First-principles data

formula, symmetry, functional, result
AgCaCoF6, "Pc, no. 7", r²SCAN+U, unit cell volume (36 atoms) 465.5 Å³
CaSF, C2/m, SOGGA, unit cell volume 206.3 Å³; number of atoms in the cell 12